Formula	Symmetry	System	Method	Lowest bright exciton energy [eV]
RuO4	C2/c, monoclinic	-	G0W0+BSE	3.767
KPtO6I	P312	+1.5% biaxial strain in the (11-20) plane	HSE06+BSE	3.183
CsRbPtH2	R3m, rhombohedral	-	HSE06+BSE	1.880